First-principles data

compound	symmetry	case	functional	phonon frequency at 50% of cumulative κ_lat (grain size 100 nm) [cm⁻¹]	phonon frequency at 90% of cumulative κ_lat (grain size 100 nm) [cm⁻¹]
BaLaAlO4	P212121	at 600 K	r2SCAN	55	275
FeIn₂TeO₈	Cmmm	T = 300 K	r2SCAN+U	109	242
Y₂MnSe₄	Fd3̄m	T = 300 K	r2SCAN+rVV10	49	138
CaMnP₂O₇	P1̄	T = 600 K	r2SCAN+U	82	559
aeschynite-type YCrWO₆	-	T = 300 K	r2SCAN+U	81	192
Ba₃Zn₂P₄	C2/m	T = 600 K	r2SCAN+rVV10	47	117
SrTi₂O₅	C2	T = 300 K	r2SCAN	122	454
Ca₈Bi₃Sb₃	C2	T = 300 K	r2SCAN+rVV10	34	80
Ca₂NiMnO₆	P312	T = 600 K	r2SCAN+U	119	334
AgIn₅S₈	F4̄3m	T = 300 K	r2SCAN	43	136
Zn₂Al₂S₅	P2₁	T = 300 K	r2SCAN	57	116
K₆MnTe₄	P6₃mc	T = 300 K	r2SCAN+rVV10	28	72